r²SCAN run on CaPt4Si2 in P42/mnm finished: elastic constant C11 = 236 GPa, elastic constant C12 = 150 GPa, elastic constant C13 = 156 GPa, elastic constant C33 = 257 GPa, elastic constant C44 = 61.9 GPa, elastic constant C66 = 77.2 GPa
r²SCAN+rVV10 run on Ag2TaF8 in C2/m finished: elastic constant C11 = 89.7 GPa, elastic constant C12 = 20.1 GPa, elastic constant C13 = 50.6 GPa, elastic constant C22 = 75.9 GPa, elastic constant C23 = 11.9 GPa, elastic constant C33 = 114 GPa
r²SCAN run on tetragonal Mg2Rh5AlB2 in P4/mbm finished: elastic constant C11 = 323 GPa, elastic constant C12 = 136 GPa, elastic constant C13 = 112 GPa, elastic constant C33 = 411 GPa, elastic constant C44 = 93.1 GPa, elastic constant C66 = 103 GPa
r²SCAN run on tetragonal Cu2InAlSe4 in I-4 finished: elastic constant C11 = 88.1 GPa, elastic constant C12 = 54.2 GPa, elastic constant C13 = 55.7 GPa, elastic constant C33 = 88.4 GPa, elastic constant C44 = 37.2 GPa, elastic constant C66 = 36.6 GPa
r²SCAN run on monoclinic Ag3In2Sn2 in C2/m finished: elastic constant C11 = 90.4 GPa, elastic constant C12 = 56.3 GPa, elastic constant C13 = 51.9 GPa, elastic constant C22 = 74.0 GPa, elastic constant C23 = 54.5 GPa, elastic constant C33 = 65.5 GPa
r²SCAN run on cubic RbAu (rubidium auride) in Pm-3m finished: elastic constant C11 = 25.5 GPa, elastic constant C12 = 11.3 GPa, elastic constant C44 = 10.8 GPa
r²SCAN run on tetragonal Mg2AgAu in P4/mmm finished: elastic constant C11 = 98.1 GPa, elastic constant C12 = 71.6 GPa, elastic constant C13 = 70.8 GPa, elastic constant C33 = 100 GPa, elastic constant C44 = 54.9 GPa, elastic constant C66 = 56.9 GPa
r²SCAN+U run on triclinic Sr11LaFe6Mo6O36 in P1 finished: elastic constant C24 = -8.8 GPa, elastic constant C25 = 4.3 GPa, elastic constant C26 = -2.5 GPa, elastic constant C34 = 10.1 GPa, elastic constant C35 = -17.8 GPa, elastic constant C36 = -17.1 GPa